- Ba3Sb2(PO4)4 [C2/c]: DFT (r2SCAN) P–O nearest-neighbor distance 1.50 Å, Sb–O nearest-neighbor distance 2.04 Å, Ba–O nearest-neighbor distance 2.69 Å